Simulation summary

Within r2SCAN meta-GGA, RuSc₄Sb in P2₁/m, No. 11 is found to have an electrons per atom (filled shells, Sb 5p) of 4.0 and a band centre from the Fermi level (filled shells, Sb 5p) of -3.54 eV.
Ni₉FeCr₂ in P4/mmm, No. 123 was studied in r2SCAN meta-GGA, where its electrons per atom (filled shells, Cr 3d) equals 5.2, its band centre from the Fermi level (filled shells, Cr 3d) equals -2.01 eV, its electrons per atom (filled shells, Fe 3d) equals 6.6, its band centre from the Fermi level (filled shells, Fe 3d) equals -3.71 eV, its electrons per atom (filled shells, Ni 3d) equals 8.8 and its band centre from the Fermi level (filled shells, Ni 3d) equals -2.29 eV.
Within r2SCAN meta-GGA, Rh₆CrV in P4/mmm, No. 123 is found to have an electrons per atom (filled shells, V 3d) of 3.7, a band centre from the Fermi level (filled shells, V 3d) of -2.34 eV, an electrons per atom (filled shells, Cr 3d) of 4.9, a band centre from the Fermi level (filled shells, Cr 3d) of -2.28 eV, an electrons per atom (filled shells, Rh 4d) of 8.2 and a band centre from the Fermi level (filled shells, Rh 4d) of -3.10 eV.
Within r2SCAN+U, Co₃OF₅ in Pmn2₁, No. 31 is found to have an electrons per atom (filled shells, Co 3d) of 7.0, a band centre from the valence band top (filled shells, Co 3d) of -2.99 eV, an electrons per atom (filled shells, O 2p) of 5.0, a band centre from the valence band top (filled shells, O 2p) of -2.79 eV, an electrons per atom (filled shells, F 2p) of 5.7 and a band centre from the valence band top (filled shells, F 2p) of -4.42 eV.
Within r2SCAN+rVV10, C10H8N2O2S in P-1 is found to have an electrons per atom (filled shells, C 2p) of 2.7, a band centre from the valence band top (filled shells, C 2p) of -4.65 eV, an electrons per atom (filled shells, H 1s) of 0.7, a band centre from the valence band top (filled shells, H 1s) of -5.20 eV, an electrons per atom (filled shells, O 2p) of 4.7 and a band centre from the valence band top (filled shells, O 2p) of -2.96 eV.
Within r2SCAN meta-GGA, IrPdTe₃ in Cmc2₁, No. 36 is found to have an electrons per atom (filled shells, Te 5p) of 4.0 and a band centre from the Fermi level (filled shells, Te 5p) of -4.33 eV.
Within r2SCAN meta-GGA, Ca5Ag3 in P63/mcm is found to have an electrons per atom (filled shells, Ag 4d) of 9.9 and a band centre from the Fermi level (filled shells, Ag 4d) of -5.09 eV.
Within r2SCAN+U, MnNi₂F₆ in P3̄1m, No. 162 is found to have an electrons per atom (filled shells, Ni 3d) of 8.2, a band centre from the valence band top (filled shells, Ni 3d) of -2.73 eV, an electrons per atom (filled shells, Mn 3d) of 5.1, a band centre from the valence band top (filled shells, Mn 3d) of -1.49 eV, an electrons per atom (filled shells, F 2p) of 5.7 and a band centre from the valence band top (filled shells, F 2p) of -4.32 eV.
Ni5SnSb in P4/mmm was studied in r2SCAN meta-GGA, where its electrons per atom (filled shells, Ni 3d) equals 9.0, its band centre from the Fermi level (filled shells, Ni 3d) equals -1.99 eV, its electrons per atom (filled shells, Sn 5s) equals 1.4, its band centre from the Fermi level (filled shells, Sn 5s) equals -8.98 eV, its electrons per atom (filled shells, Sn 5p) equals 3.1 and its band centre from the Fermi level (filled shells, Sn 5p) equals -4.66 eV.
AuPdMg in Cm, No. 8 was studied in r2SCAN meta-GGA, where its electrons per atom (filled shells, Pd 4d) equals 9.6, its band centre from the Fermi level (filled shells, Pd 4d) equals -2.80 eV, its electrons per atom (filled shells, Au 5d) equals 9.8 and its band centre from the Fermi level (filled shells, Au 5d) equals -4.87 eV.
La2Rh5C3 in P4/mbm was studied in r2SCAN meta-GGA, where its electrons per atom (filled shells, La 5d) equals 1.8, its band centre from the Fermi level (filled shells, La 5d) equals -2.75 eV, its electrons per atom (filled shells, La 4f) equals 0.2, its band centre from the Fermi level (filled shells, La 4f) equals -1.88 eV, its electrons per atom (filled shells, Rh 4d) equals 8.1 and its band centre from the Fermi level (filled shells, Rh 4d) equals -2.48 eV.
Within r2SCAN meta-GGA, Mn₂CrAs₄ in C2/m, No. 12 is found to have an electrons per atom (filled shells, As 4p) of 3.7 and a band centre from the Fermi level (filled shells, As 4p) of -3.00 eV.
C₁₂H₁₀Cl₂N₆S₂Zn in C2/c, No. 15 was studied in r2SCAN+rVV10, where its electrons per atom (filled shells, H 1s) equals 0.6, its band centre from the valence band top (filled shells, H 1s) equals -6.35 eV, its electrons per atom (filled shells, S 3p) equals 3.1, its band centre from the valence band top (filled shells, S 3p) equals -4.27 eV, its electrons per atom (filled shells, Cl 3p) equals 5.7 and its band centre from the valence band top (filled shells, Cl 3p) equals -1.88 eV.
Within r2SCAN meta-GGA, BaAg2SnS4 in I222 is found to have an electrons per atom (filled shells, Sn 5p) of 2.0, an electrons per atom (filled shells, S 3p) of 4.9 and a band centre from the valence band top (filled shells, S 3p) of -3.45 eV.
Within r2SCAN meta-GGA, Zn₂PtCa in Cmcm, No. 63 is found to have an electrons per atom (filled shells, Pt 5d) of 9.5, a band centre from the Fermi level (filled shells, Pt 5d) of -3.36 eV, an electrons per atom (filled shells, Zn 3d) of 10 and a band centre from the Fermi level (filled shells, Zn 3d) of -7.38 eV.
InAu₆Sr₂ in P3̄m1, No. 164 was studied in r2SCAN meta-GGA, where its electrons per atom (filled shells, Au 5d) equals 9.8, its band centre from the Fermi level (filled shells, Au 5d) equals -4.33 eV, its electrons per atom (filled shells, In 5s) equals 1.5, its band centre from the Fermi level (filled shells, In 5s) equals -5.79 eV, its electrons per atom (filled shells, In 5p) equals 2.6 and its band centre from the Fermi level (filled shells, In 5p) equals -2.87 eV.
Within r2SCAN+U, RbBaUI6 in P-31c is found to have an electrons per atom (filled shells, Rb 4p) of 6.0, a band centre from the valence band top (filled shells, Rb 4p) of -11.25 eV, an electrons per atom (filled shells, Ba 5p) of 6.0, a band centre from the valence band top (filled shells, Ba 5p) of -13.53 eV, an electrons per atom (filled shells, U 6d) of 1.8 and an electrons per atom (filled shells, U 5f) of 3.2.
Within r2SCAN meta-GGA, Sn₂Ga₂La₅ in Cmce, No. 64 is found to have an electrons per atom (filled shells, Ga 4p) of 2.3, a band centre from the Fermi level (filled shells, Ga 4p) of -1.02 eV, an electrons per atom (filled shells, Sn 5s) of 1.4, a band centre from the Fermi level (filled shells, Sn 5s) of -6.66 eV, an electrons per atom (filled shells, Sn 5p) of 2.9 and a band centre from the Fermi level (filled shells, Sn 5p) of -1.28 eV.
Within r2SCAN+rVV10, HfRb₂Sb₂O₆ in C2/m, No. 12 is found to have an electrons per atom (filled shells, Rb 4p) of 5.9, a band centre from the valence band top (filled shells, Rb 4p) of -9.35 eV, an electrons per atom (filled shells, Hf 5d) of 1.8, a band centre from the valence band top (filled shells, Hf 5d) of -3.26 eV, an electrons per atom (filled shells, Sb 5s) of 1.3 and a band centre from the valence band top (filled shells, Sb 5s) of -6.27 eV.
Sr2RhAg in P4/mmm was studied in r2SCAN meta-GGA, where its electrons per atom (filled shells, Rh 4d) equals 9.0, its band centre from the Fermi level (filled shells, Rh 4d) equals -1.50 eV, its electrons per atom (filled shells, Ag 4d) equals 9.9 and its band centre from the Fermi level (filled shells, Ag 4d) equals -4.98 eV.
Within r2SCAN+rVV10, BiSn4Te3 in I4/mmm is found to have an electrons per atom (filled shells, Sn 5p) of 2.1, an electrons per atom (filled shells, Te 5s) of 1.8, a band centre from the Fermi level (filled shells, Te 5s) of -11.51 eV, an electrons per atom (filled shells, Te 5p) of 4.3 and a band centre from the Fermi level (filled shells, Te 5p) of -3.06 eV.
Within r2SCAN meta-GGA, Sc₃La₅ in Cmmm, No. 65 is found to have an electrons per atom (filled shells, La 5d) of 2.6, a band centre from the Fermi level (filled shells, La 5d) of -0.96 eV, an electrons per atom (filled shells, La 4f) of 0.1, an electrons per atom (filled shells, Sc 3d) of 1.6 and a band centre from the Fermi level (filled shells, Sc 3d) of -0.66 eV.
CoRh4Zn2Sn in P4/mmm was studied in r2SCAN meta-GGA, where its electrons per atom (filled shells, Sn 5s) equals 1.3, its band centre from the Fermi level (filled shells, Sn 5s) equals -8.74 eV, its electrons per atom (filled shells, Sn 5p) equals 2.8 and its band centre from the Fermi level (filled shells, Sn 5p) equals -4.52 eV.
Within r2SCAN meta-GGA, Hg2Mo2O7 in P2/c is found to have an electrons per atom (filled shells, Hg 5d) of 9.9, a band centre from the valence band top (filled shells, Hg 5d) of -5.09 eV, an electrons per atom (filled shells, Mo 4d) of 3.4, a band centre from the valence band top (filled shells, Mo 4d) of -4.37 eV, an electrons per atom (filled shells, O 2p) of 4.8 and a band centre from the valence band top (filled shells, O 2p) of -2.73 eV.
AgTlRbI₃ in P2₁/m, No. 11 was studied in r2SCAN+rVV10, where its electrons per atom (filled shells, Rb 4p) equals 6.0, its band centre from the valence band top (filled shells, Rb 4p) equals -9.91 eV, its electrons per atom (filled shells, Tl 6s) equals 2.0, its band centre from the valence band top (filled shells, Tl 6s) equals -3.78 eV, its electrons per atom (filled shells, Tl 6p) equals 0.9 and its electrons per atom (filled shells, Ag 4d) equals 9.9.
Within r2SCAN+rVV10, BiY₄Te₃ in Cmmm, No. 65 is found to have an electrons per atom (filled shells, Y 4d) of 2.2, an electrons per atom (filled shells, Bi 6s) of 1.6, a band centre from the Fermi level (filled shells, Bi 6s) of -11.68 eV, an electrons per atom (filled shells, Bi 6p) of 3.9, a band centre from the Fermi level (filled shells, Bi 6p) of -3.06 eV and an electrons per atom (filled shells, Te 5s) of 1.6.
Ca2Pd4As3P in P-4m2 was studied in r2SCAN meta-GGA, where its electrons per atom (filled shells, P 3p) equals 3.8 and its band centre from the Fermi level (filled shells, P 3p) equals -3.85 eV.
Within r2SCAN meta-GGA, U₃PdNa₄N₈ in C2/m, No. 12 is found to have an electrons per atom (filled shells, N 2p) of 3.8 and a band centre from the valence band top (filled shells, N 2p) of -2.72 eV.
Within r2SCAN+U, UHgTlBr₆ in P3̄1c, No. 163 is found to have an electrons per atom (filled shells, Tl 6s) of 2.0, a band centre from the valence band top (filled shells, Tl 6s) of -4.24 eV, an electrons per atom (filled shells, Tl 6p) of 0.7, an electrons per atom (filled shells, Hg 5d) of 10, a band centre from the valence band top (filled shells, Hg 5d) of -4.29 eV and an electrons per atom (filled shells, U 6d) of 2.5.
Sr₅O₁₃As₃ in P6₃/m, No. 176 was studied in r2SCAN meta-GGA, where its electrons per atom (filled shells, As 4s) equals 0.5, its band centre from the valence band top (filled shells, As 4s) equals -7.42 eV, its electrons per atom (filled shells, As 4p) equals 1.2, its band centre from the valence band top (filled shells, As 4p) equals -3.99 eV, its electrons per atom (filled shells, O 2p) equals 5.1 and its band centre from the valence band top (filled shells, O 2p) equals -1.64 eV.
Within r2SCAN+U+rVV10, VInCaCl₆ in P312, No. 149 is found to have an electrons per atom (filled shells, In 5s) of 1.9, a band centre from the valence band top (filled shells, In 5s) of -1.94 eV, an electrons per atom (filled shells, In 5p) of 0.7, an electrons per atom (filled shells, V 3d) of 3.4, a band centre from the valence band top (filled shells, V 3d) of -2.57 eV and an electrons per atom (filled shells, Cl 3p) of 5.6.
TiBa₂As₃ in Cmcm, No. 63 was studied in r2SCAN+rVV10, where its electrons per atom (filled shells, As 4p) equals 4.3 and its band centre from the Fermi level (filled shells, As 4p) equals -2.39 eV.